Simulation summary

V₂WIn (P4/mmm)
functional: PBEsol+DMFT
Sommerfeld constant: 12.664 mJ/(mol K²)

YPdNiIn (F-43m), (110) surface, 7.0 Å film
functional: PBEsol+DMFT
Sommerfeld constant: 7.496 mJ/(mol K²)